First-principles data

Calculations on Cmc21 Si2N2O(100) on R3m MoS2(0001) with r²SCAN+rVV10 yield a shortest distance across of 2.74 Å.
With r²SCAN+rVV10, we obtain for face-centered cubic Ag(111) on monoclinic GdNbO4(22-1), coincidence cell 4 a shortest distance across of 2.22 Å and an interface dipole of 0.322 eV.
Calculations on rutile RuO2(100) on hexagonal MnBi(10-10) with r²SCAN+rVV10 yield a shortest distance across of 1.94 Å.
Calculations on tetragonal V3B2(201) on cubic Ge(110) with r²SCAN+rVV10 yield a shortest distance across of 2.09 Å and an interface dipole of -0.10 eV.